Calculated properties

Fe2Ni7 (space group P-62m)
functional: r2SCAN meta-GGA
net moment per formula unit: 10.4 μB

I-copper tungsten sulfide
functional: r²SCAN+rVV10
net moment per formula unit: 0.00 μB

CdZn₂S₃ (space group No. 36)
functional: HSE06 hybrid DFT
net moment per formula unit: 0.00 μB

VCuBe4 (space group P-3m1)
functional: r2SCAN meta-GGA
net moment per formula unit: 0.65 μB

Ca₃Ru₂Au (space group No. 123)
functional: rMS-RPBEl
remark: doubtful; another spin order may be lower
net moment per formula unit: 2.18 μB

CuZnS₂ (space group No. 115)
functional: r2SCAN meta-GGA
net moment per formula unit: 0.00 μB

FeNi4Pt (space group Amm2)
functional: GAM
remark: another spin order may be lower
net moment per formula unit: 6.09 μB

V₂SSe₃ (space group No. 164)
functional: HSE06 hybrid DFT
remark: another spin order may be lower
net moment per formula unit: 2.00 μB